First-principles data

According to DFT (r2SCAN), monoclinic Ta₃CS₃ (space group No. 11) has a ρλ figure of merit along the worst transport axis of 110 ×10⁻¹⁶ Ω m².

At the DFT (r2SCAN) level, monoclinic Li₅TcO₆ (space group No. 12) shows a largest phonon frequency in the Brillouin zone of 778 1/cm, a highest long-wavelength LO phonon frequency ωLO of 777 1/cm, a ⟨ωph⟩ of 393 1/cm, a Debye temperature from the mean phonon frequency of 753 K, a largest gap in the phonon spectrum of 0 1/cm and a ZPE of 73.0 meV atom⁻¹.

According to hybrid DFT (HSE06), trigonal Ba₃LaSn₂O₉ (space group No. 164) has a largest unsigned sphere-projected magnetic moment among oxygen sites of 0.14 Bohr magnetons.

According to DFT-LDA, trigonal SrMg₂H₆ (space group No. 162) (-1.5% biaxial strain in the (11-20) plane) has an E_strained − E_unstrained of 1.119 meV atom⁻¹ and a mean biaxial stress (tension positive) of -0.987 GPa.

According to DFT (r2SCAN), monoclinic ErO(OH) (space group No. 11) has a one-dimensional r.m.s. amplitude of vibration of erbium atoms at 298 K of 0.062 angstrom, a one-dimensional r.m.s. amplitude of vibration of oxygen atoms at 298 K of 0.081 angstrom and a one-dimensional r.m.s. amplitude of vibration of hydrogen atoms at 298 K of 0.222 angstrom.

According to r2SCAN + SOC, conduction electrons in tetragonal Li₄NH (space group No. 88) has a maximum power factor divided by relaxation time at 300 K with a Seebeck coefficient magnitude of at least 100 μV/K of 2.9 ×10¹⁰ W/(m K² s).

At the DFT (r2SCAN) level, a random mixed crystal of W₀.₅Cr₀.₅B (space group No. 141) shows a mean nearest-neighbor W–B bond distance of 2.31 angstrom and a mean nearest-neighbor Cr–B bond distance of 2.25 angstrom.

According to DFT (r2SCAN), tetragonal Li₅CoSeO₂ (space group No. 123) has a magnetic moment of 0.22 μ_B/atom.